Cs$_2$In$_3$ (space group I4/mmm); r²SCAN; rigidity modulus: 12 GPa; elastic modulus: 29 GPa